Calculated properties

At the r2SCAN meta-GGA level, MgNi₂RhB in P4/mmm shows a −Re(ε)/Im(ε) at a wavelength of 633 nm of 0.55, a solar-weighted absorptance of an optically thick sample of 38 %, a visible light transmission (VLT) through a 10 nm film of 26 %, an energy width ΔE of the hyperbolic window of 0.00 eV and an average imaginary part of the interband relative permittivity (800–2500 nm) of 47.